crystal, space group, theory, result
Ho2Co2Pb, P4/mbm, PBE, unit cell volume (Z = 2) 203.2 Å³
tetragonal intermetallic PtAuZn, I4mm, PET-OMat-S (machine-learned potential), unit cell volume (6 atoms) 94.73 Å³; volume per atom 15.79 Å³
tetragonal MoW3GeSi7, P4mm, vdW-DF3-opt2, unit cell volume 165.9 Å³; number of atoms in the cell 12
trigonal calcium lead sulfide Ca2PbS3, P-3m1, HSE06, conventional cell volume 146.4 Å³; number of atoms in the cell 6
19H-SiC, P3m1, PBE, volume of the conventional unit cell (38 atoms) 398.8 Å³
trigonal iridium selenide IrSe2, P-3m1, LDA, unit cell volume 56.59 Å³; number of formula units Z 1
hexagonal scandium thallium sulfide ScTlS2, P63/mmc, LAK, unit cell volume (8 atoms) 195.4 Å³
tetragonal intermetallic Pb2Pd, I4/mmm, rev-vdW-DF2, cell volume V (Z = 2) 146.7 Å³
orthorhombic intermetallic Fe6Co5Ni, Cmmm, PET-OMat-S (machine-learned potential), unit cell volume (Z = 2) 275.5 Å³
tetragonal sodium lanthanum telluride NaLa3Te4, I4/mmm, r2SCAN+rVV10, volume of the unit cell (16 atoms) 537.1 Å³
tetragonal intermetallic WIr4Cu5, P4/mmm, PBE, unit cell volume (20 atoms) 268.6 Å³
cubic intermetallic DyAl3, Pm-3m, mBEEF, cell volume V (Z = 1) 75.58 Å³